Calculations on Zr2TaVN4 [P3m1] with PBEsol+DMFT (remark: doubtful: differences from other cells or methods may come from unequal k-meshes, smearings or other settings) yield a mass enhancement m*/m of 1.190.